r2SCAN run on CuIn3Pt12 (P4/mmm, tetragonal) finished: permittivity at 633 nm (ε1) = -8.3, permittivity at 633 nm (ε2) = 32
r2SCAN run on CaIn6Ni4 (I-42m, tetragonal) finished: permittivity at 633 nm (ε1) = 7.9, permittivity at 633 nm (ε2) = 28
r2SCAN run on Ba2NiPd3Sb4 (P-4m2, tetragonal) finished: permittivity at 633 nm (ε1) = -3.0, permittivity at 633 nm (ε2) = 8.1
r2SCAN run on ScZnZr2 (Immm, orthorhombic) finished: permittivity at 633 nm (ε1) = -1.3, permittivity at 633 nm (ε2) = 23
r²SCAN+rVV10 run on As2Sr (P21/m, monoclinic) finished: permittivity at 633 nm (ε1) = 9.9, permittivity at 633 nm (ε2) = 11
r2SCAN run on NSnSr (P4/nmm, tetragonal) finished: permittivity at 633 nm (ε1) = 0.69, permittivity at 633 nm (ε2) = 2.4
r2SCAN run on Au6Cu2Ge (C2/m, monoclinic) finished: permittivity at 633 nm (ε1) = -14, permittivity at 633 nm (ε2) = 14
r2SCAN run on MgAu6Zn12 (R-3) finished: permittivity at 633 nm (ε1) = -17, permittivity at 633 nm (ε2) = 32
r2SCAN run on Au4YZn2Zr (P4/mmm, tetragonal) finished: permittivity at 633 nm (ε1) = -3.8, permittivity at 633 nm (ε2) = 13
r2SCAN run on La2Ru3RhSi4 (P-4m2) finished: permittivity at 633 nm (ε1) = 5.0, permittivity at 633 nm (ε2) = 16
r2SCAN run on CaCuSi2 (P21/m, monoclinic) finished: permittivity at 633 nm (ε1) = 7.1, permittivity at 633 nm (ε2) = 15
r2SCAN run on NiPb3Zr5 (P63/mcm, hexagonal) finished: permittivity at 633 nm (ε1) = 7.3, permittivity at 633 nm (ε2) = 17
r2SCAN run on Ba2Sr3Zn2 (Cmmm) finished: permittivity at 633 nm (ε1) = -6.7, permittivity at 633 nm (ε2) = 7.7
r2SCAN run on CaIr2 (P63/mmc, hexagonal) finished: permittivity at 633 nm (ε1) = -6.3, permittivity at 633 nm (ε2) = 28
r2SCAN run on LaMgGaGe2 (P3m1) finished: permittivity at 633 nm (ε1) = 10, permittivity at 633 nm (ε2) = 19
r2SCAN run on RuZn2Si (P63/mmc) finished: permittivity at 633 nm (ε1) = 9.4, permittivity at 633 nm (ε2) = 14
r2SCAN run on CaAlAs (Pnma) finished: permittivity at 633 nm (ε1) = 14, permittivity at 633 nm (ε2) = 10
r2SCAN run on MoCuP2 (P63/mmc) finished: permittivity at 633 nm (ε1) = 10, permittivity at 633 nm (ε2) = 15
r2SCAN run on NiRhTaZn (F-43m, cubic) finished: permittivity at 633 nm (ε1) = 12, permittivity at 633 nm (ε2) = 20
r2SCAN run on Sc6Zn5Ga (Cmmm) finished: permittivity at 633 nm (ε1) = 1.5, permittivity at 633 nm (ε2) = 20
r²SCAN+rVV10 run on IrNi2Se6 (C2/m, monoclinic) finished: permittivity at 633 nm (ε1) = -6.2, permittivity at 633 nm (ε2) = 19
r2SCAN run on Ca2CuRh2Si3 (Amm2, orthorhombic) finished: permittivity at 633 nm (ε1) = -2.4, permittivity at 633 nm (ε2) = 17
r2SCAN run on Ag2ZnGa5 (C2/m) finished: permittivity at 633 nm (ε1) = -33, permittivity at 633 nm (ε2) = 27
r²SCAN+rVV10 run on Cu2GeSeTe2 (Imm2, orthorhombic) finished: permittivity at 633 nm (ε1) = 5.2, permittivity at 633 nm (ε2) = 5.5